DFT results

## GaCuSc₂ [P4/mmm, #123]
r2SCAN+rVV10 results
remark: doubtful: it includes the strain energy of another functional's geometry
formation energy: -0.49 eV atom⁻¹

## CaAgTi(PO4)3 [R3c]
HSE06 results
calculated band gap: 2.09 eV